DFT results

Within r2SCAN+rVV10, Cs2U2ZrSe6 [C2/m] is found to have a cell volume V of 749.3 Å³, a number of atoms in the cell of 22 and a volume per atom of 34.06 Å³. GeSi2N4 [Pm] was studied in PET-OMAD-S (machine-learned potential), where its volume of the unit cell (Z = 2) equals 155.1 Å³. In5PAs4 [R3m] was studied in SevenNet-0+D3(BJ) (machine-learned potential), where its unit-cell volume (hexagonal axes) equals 832.8 Å³, its number of atoms in the cell equals 30 and its volume per atom equals 27.76 Å³. Within r²SCAN, Cu2PSe4 [I-42m] is found to have a cell volume V of 315.3 Å³ and a number of atoms in the cell of 14.